Calculated properties

Formula, Space group, Method, Remark, ΔE_mix vs. Cm HfNbSe₂Te₂ and Cm HfNbS₂Te₂ [meV per atom]
triclinic HfNbSeSTe₂, "P1, no. 1", DFT-LDA, doubtful: it includes the strain energy of another functional's geometry, 2.067